Simulation summary

With r²SCAN+rVV10, we obtain for (NH4)2Nd2(CO3)(C2O4)3·2H2O (P-1) a nearest neighbours (H–O) of 0.97 Å, a nearest neighbours (N–H) of 1.02 Å, a nearest neighbours (C–O) of 1.24 Å and a nearest neighbours (Nd–O) of 2.44 Å.
With r2SCAN, we obtain for CaMgAgAu (F-43m) a nearest neighbours (Ca–Au) of 3.01 Å and a nearest neighbours (Mg–Ag) of 3.01 Å.
With r2SCAN, we obtain for Be2Am2GeO7 (P-421m) a nearest neighbours (Be–O) of 1.57 Å, a nearest neighbours (Ge–O) of 1.75 Å and a nearest neighbours (Am–O) of 2.34 Å.
With r²SCAN+U+rVV10, we obtain for Rb2CdNiCl6 (R-3m) a nearest neighbours (Ni–Cl) of 2.40 Å, a nearest neighbours (Cd–Cl) of 2.57 Å and a nearest neighbours (Rb–Cl) of 3.53 Å.
With r²SCAN+U+rVV10, we obtain for CrSn2F6 (C2/c) a nearest neighbours (Cr–F) of 1.96 Å and a nearest neighbours (Sn–F) of 2.09 Å.
Calculations on LaGaSi (P63/mmc) with r2SCAN yield a nearest neighbours (Ga–Si) of 2.41 Å, a nearest neighbours (La–Ga) of 3.24 Å and a nearest neighbours (La–Si) of 3.25 Å.
With r2SCAN, we obtain for Mg3MnNi2 (Fd-3m) a nearest neighbours (Mn–Ni) of 2.46 Å and a nearest neighbours (Mg–Ni) of 2.78 Å.
With r2SCAN, we obtain for BaGaAl (P4/nmm) a nearest neighbours (Ga–Al) of 2.73 Å and a nearest neighbours (Ba–Ga) of 3.36 Å.